First-principles data

r²SCAN+U gives Cs4Ag3CuF12 (Im-3m) an energy above the convex hull of 8 meV per atom, a DOS at the Fermi level of 0.13 per eV per atom, a bare Sommerfeld coefficient of 6.0 mJ/(mol K²) and a density of 5.64 g/cm^3.

r²SCAN predicts that TaPt8Al2 (C2/m) has an energy above the convex hull of 73 meV per atom, an atomisation energy per atom of 6.24 eV atom⁻¹, a DOS at the Fermi level of 0.58 per eV per atom, a bare Sommerfeld coefficient of 15.0 mJ/(mol K²), a density of 17.91 g/cm^3 and an energy of formation including the spin-orbit interaction of -0.702 eV atom⁻¹.

r²SCAN+U gives Sr3LaMn4O10 (Pm) an energy above the convex hull of 1 meV per atom, a DOS at the Fermi level of 0.08 per eV per atom, a bare Sommerfeld coefficient of 3.2 mJ/(mol K²) and a density of 5.60 g/cm^3.

r²SCAN gives fluorite-type NbH2 (Fm-3m) an energy above the convex hull of 0.0 meV per atom, an atomisation energy per atom of 3.97 eV atom⁻¹, a DOS at the Fermi level of 0.31 per eV per atom, a bare Sommerfeld coefficient of 2.19 mJ/(mol K²) and a density of 6.71 g/cm^3. When it is measured, the cohesive energy is 4.13 eV per atom.

r²SCAN gives Mg2IrAl3 (R-3m) an energy above the convex hull of 54 meV per atom, an atomisation energy per atom of 3.99 eV atom⁻¹, a DOS at the Fermi level of 0.31 per eV per atom, a bare Sommerfeld coefficient of 4.32 mJ/(mol K²), a density of 5.37 g/cm^3 and an energy of formation including the spin-orbit interaction of -0.433 eV atom⁻¹.

r²SCAN predicts that RhPdZn2 (P4/mmm) has an energy above the convex hull of 0.0 meV per atom, an atomisation energy per atom of 3.68 eV atom⁻¹, a DOS at the Fermi level of 0.22 per eV per atom, a bare Sommerfeld coefficient of 2.08 mJ/(mol K²) and a density of 10.43 g/cm^3.

r²SCAN gives Sc2CuGe2 (C2/m) an energy above the convex hull of 49 meV per atom, an atomisation energy per atom of 4.68 eV atom⁻¹, a DOS at the Fermi level of 0.47 per eV per atom, a bare Sommerfeld coefficient of 5.50 mJ/(mol K²) and a density of 5.70 g/cm^3.

r²SCAN predicts that MgAu3In (P2_1/m) has an energy above the convex hull of 63 meV per atom, an atomisation energy per atom of 3.21 eV atom⁻¹, a DOS at the Fermi level of 0.30 per eV per atom, a bare Sommerfeld coefficient of 3.60 mJ/(mol K²), a density of 11.95 g/cm^3 and an energy of formation including the spin-orbit interaction of -0.343 eV atom⁻¹.

r²SCAN predicts that AuRh2Te4 (C2/m) has an energy above the convex hull of 110 meV per atom, an atomisation energy per atom of 3.63 eV atom⁻¹, a DOS at the Fermi level of 0.36 per eV per atom, a bare Sommerfeld coefficient of 5.95 mJ/(mol K²), a density of 8.91 g/cm^3 and an energy of formation including the spin-orbit interaction of -0.284 eV atom⁻¹.

r²SCAN predicts that Cu2ZnSbS4 (I-42m) has an energy above the convex hull of 101 meV per atom, an atomisation energy per atom of 3.35 eV atom⁻¹, a DOS at the Fermi level of 0.41 per eV per atom, a bare Sommerfeld coefficient of 7.76 mJ/(mol K²), a density of 4.49 g/cm^3 and an energy of formation including the spin-orbit interaction of -0.393 eV atom⁻¹.

r²SCAN predicts that LiPuIr (P4/nmm) has an energy above the convex hull of 0.0 meV per atom, an atomisation energy per atom of 4.47 eV atom⁻¹, a DOS at the Fermi level of 0.82 per eV per atom, a bare Sommerfeld coefficient of 5.82 mJ/(mol K²), a density of 12.84 g/cm^3 and an energy of formation including the spin-orbit interaction of -0.504 eV atom⁻¹.

r²SCAN gives Cr3SiB4 (Pmmm) an energy above the convex hull of 36 meV per atom, an atomisation energy per atom of 5.30 eV atom⁻¹, a DOS at the Fermi level of 0.31 per eV per atom, a bare Sommerfeld coefficient of 5.84 mJ/(mol K²) and a density of 5.65 g/cm^3.

r²SCAN predicts that CeTh3N4 (Cmmm) has an energy above the convex hull of 1 meV per atom, an atomisation energy per atom of 6.85 eV atom⁻¹, a DOS at the Fermi level of 0.47 per eV per atom, a bare Sommerfeld coefficient of 8.80 mJ/(mol K²), a density of 10.8 g/cm^3 and an energy of formation including the spin-orbit interaction of -1.732 eV atom⁻¹.

r²SCAN gives La2Cu4ZnAl3 (P-4m2) an energy above the convex hull of 57 meV per atom, an atomisation energy per atom of 3.92 eV atom⁻¹, a DOS at the Fermi level of 0.72 per eV per atom, a bare Sommerfeld coefficient of 17.0 mJ/(mol K²) and a density of 6.05 g/cm^3.

r²SCAN predicts that B2 MgRh has an energy above the convex hull of 0.0 meV per atom, an atomisation energy per atom of 4.04 eV atom⁻¹, a DOS at the Fermi level of 0.45 per eV per atom, a bare Sommerfeld coefficient of 2.12 mJ/(mol K²) and a density of 7.16 g/cm^3.

r²SCAN predicts that Rh3Ga2Al2 (R-3m) has an energy above the convex hull of 87 meV per atom, an atomisation energy per atom of 5.00 eV atom⁻¹, a DOS at the Fermi level of 0.49 per eV per atom, a bare Sommerfeld coefficient of 8.12 mJ/(mol K²) and a density of 8.11 g/cm^3.

r²SCAN predicts that ScMn6Al6 (Imm2) has an energy above the convex hull of 51 meV per atom, an atomisation energy per atom of 3.75 eV atom⁻¹, a DOS at the Fermi level of 0.46 per eV per atom, a bare Sommerfeld coefficient of 14.0 mJ/(mol K²) and a density of 4.54 g/cm^3.

r²SCAN gives Ca2AuSn (P4/mmm) an energy above the convex hull of 34 meV per atom, an atomisation energy per atom of 3.48 eV atom⁻¹, a DOS at the Fermi level of 0.42 per eV per atom, a bare Sommerfeld coefficient of 3.96 mJ/(mol K²), a density of 6.39 g/cm^3 and an energy of formation including the spin-orbit interaction of -0.772 eV atom⁻¹.

r²SCAN predicts that ordered AuIn0.8Ga0.2 (P1) has an energy above the convex hull of 55 meV per atom, an atomisation energy per atom of 3.17 eV atom⁻¹, a DOS at the Fermi level of 0.33 per eV per atom, a bare Sommerfeld coefficient of 1.54 mJ/(mol K²), a density of 12.07 g/cm^3 and an energy of formation including the spin-orbit interaction of -0.215 eV atom⁻¹.

r²SCAN gives Sc4NiCu2Ga (R-3m) an energy above the convex hull of 5 meV per atom, an atomisation energy per atom of 4.35 eV atom⁻¹, a DOS at the Fermi level of 0.71 per eV per atom, a bare Sommerfeld coefficient of 13.36 mJ/(mol K²) and a density of 5.30 g/cm^3.

r²SCAN predicts that PdPt3Cu6 (P2_1/m) has an energy above the convex hull of 18 meV per atom, an atomisation energy per atom of 4.59 eV atom⁻¹, a DOS at the Fermi level of 0.43 per eV per atom, a bare Sommerfeld coefficient of 10.2 mJ/(mol K²), a density of 13.63 g/cm^3 and an energy of formation including the spin-orbit interaction of -0.134 eV atom⁻¹.

r²SCAN predicts that Ca5Rh2Ag (I4/mcm) has an energy above the convex hull of 0.0 meV per atom, an atomisation energy per atom of 3.37 eV atom⁻¹, a DOS at the Fermi level of 0.48 per eV per atom, a bare Sommerfeld coefficient of 9.04 mJ/(mol K²) and a density of 4.03 g/cm^3.

r²SCAN gives Zr2RhIr (Pm) an energy above the convex hull of 44 meV per atom, an atomisation energy per atom of 6.89 eV atom⁻¹, a DOS at the Fermi level of 0.63 per eV per atom, a bare Sommerfeld coefficient of 6.00 mJ/(mol K²), a density of 10.97 g/cm^3 and an energy of formation including the spin-orbit interaction of -0.897 eV atom⁻¹.

r²SCAN predicts that La4CoIn (C2/m) has an energy above the convex hull of 29 meV per atom, an atomisation energy per atom of 4.07 eV atom⁻¹, a DOS at the Fermi level of 0.85 per eV per atom, a bare Sommerfeld coefficient of 12.00 mJ/(mol K²) and a density of 6.72 g/cm^3.

r²SCAN gives EuNiAs2 (Cmcm) an energy above the convex hull of 0.0 meV per atom, an atomisation energy per atom of 4.02 eV atom⁻¹, a DOS at the Fermi level of 0.47 per eV per atom, a bare Sommerfeld coefficient of 4.44 mJ/(mol K²) and a density of 7.81 g/cm^3.

r²SCAN gives LaNiRhGe2 (I-4m2) an energy above the convex hull of 74 meV per atom, an atomisation energy per atom of 5.15 eV atom⁻¹, a DOS at the Fermi level of 0.51 per eV per atom, a bare Sommerfeld coefficient of 6.05 mJ/(mol K²) and a density of 8.15 g/cm^3.

r²SCAN gives Ho5NiPb3 (P63/mcm) (remark: 4f levels left out) an energy above the convex hull of 13 meV per atom, a DOS at the Fermi level of 0.73 per eV per atom, a bare Sommerfeld coefficient of 15.48 mJ/(mol K²), a density of 10.57 g/cm^3 and an energy of formation including the spin-orbit interaction of -0.669 eV atom⁻¹.

r²SCAN gives SrAg2AlS4 (I222) an energy above the convex hull of 17 meV per atom, an atomisation energy per atom of 3.95 eV atom⁻¹, a DOS at the Fermi level of 0.37 per eV per atom, a bare Sommerfeld coefficient of 6.88 mJ/(mol K²) and a density of 4.39 g/cm^3.

r²SCAN gives V6CrCo (Pm-3) an energy above the convex hull of 40 meV per atom, an atomisation energy per atom of 4.57 eV atom⁻¹, a DOS at the Fermi level of 0.91 per eV per atom, a bare Sommerfeld coefficient of 17.04 mJ/(mol K²) and a density of 6.84 g/cm^3.

r²SCAN gives YMgHg2 (Fm-3m) an energy above the convex hull of 0.0 meV per atom, an atomisation energy per atom of 2.21 eV atom⁻¹, a DOS at the Fermi level of 0.29 per eV per atom, a bare Sommerfeld coefficient of 2.76 mJ/(mol K²), a density of 9.43 g/cm^3 and an energy of formation including the spin-orbit interaction of -0.582 eV atom⁻¹.

r²SCAN+U gives MgNi2O4 (Cmcm) an energy above the convex hull of 83 meV per atom, a DOS at the Fermi level of 0.19 per eV per atom, a bare Sommerfeld coefficient of 3.08 mJ/(mol K²) and a density of 5.47 g/cm^3.

r²SCAN predicts that La2Cu4GaSn3 (P-4m2) has an energy above the convex hull of 0.0 meV per atom, an atomisation energy per atom of 4.11 eV atom⁻¹, a DOS at the Fermi level of 0.38 per eV per atom, a bare Sommerfeld coefficient of 8.9 mJ/(mol K²), a density of 7.71 g/cm^3 and an energy of formation including the spin-orbit interaction of -0.508 eV atom⁻¹.